DFT results

crystal & symmetry & method & result \\
\hline
Ga$_2$CuAgSe$_4$ & I-4, tetragonal & r2SCAN & hull distance 11 meV per atom; E$_{coh}$ 3.37 eV atom⁻¹; density ρ 5.58 g/cm³ \\
PbLi$_2$TeO$_6$ & R3, rhombohedral & r2SCAN & hull distance 9 meV per atom; E$_{coh}$ 3.99 eV atom⁻¹; density ρ 6.77 g/cm³; heat of formation with spin-orbit effects included -1.426 eV atom⁻¹ \\
Ga$_4$Ti$_2$Er & I4/mmm, tetragonal & r2SCAN & CIELAB lightness L* 76; a* value 1; b* value 2; chroma in the CIE L*a*b* colour space 2 \\
CeFeSi2 & P-1 & r2SCAN & stiffness matrix element C$_{45}$ -0.6 GPa; stiffness matrix element C$_{46}$ -0.4 GPa; stiffness matrix element C$_{56}$ -0.6 GPa \\